Task: estimate the HSE06 result for MoSi2(110)/Si(001) contact with As dopant atoms on interfacial Si sites (areal density 1.12 × 10¹⁴ cm⁻²) (remark: an idealized interface; the same calculation in r2SCAN failed its lab check).
Answer: energy with respect to the main interfacial site when replacing Si in the silicon interior 1.01 eV, energy difference ΔE (substitutional site in the 3rd Si atomic plane minus main interfacial site) 0.00 eV and ΔE (substituting for Si in bulk MoSi2, relative to the main interface site) 1.48 eV